Simulation summary

formula; space group; case; functional; remark; interaction energy of the pair (negative for attraction) [eV]
Mg₇ReC₁₂; P1, triclinic; mid pair; r2SCAN; doubtful; -0.523